Calculated properties

Na2LiInBr4 (No. 63)
functional: r2SCAN+rVV10 shifted to the HSE06 gap
refractive index at long wavelengths: 1.89
electronic permittivity: 3.56
refractive index at 589 nm: 1.95
birefringence at long wavelengths: 0.024
birefringence at 589 nm: 0.026
Abbe number: 19